Calculated properties

Within a fit to the RPA's screening (on r2SCAN's bands), Ba3Pb2(BO3)3Cl (space group C2221) is found to have an inverse range of the screening of 1.31 Å⁻¹.
Within a fit to the RPA's screening (on r2SCAN's bands), ilmenite sodium metabismuthate is found to have an inverse range of the screening of 1.27 Å⁻¹.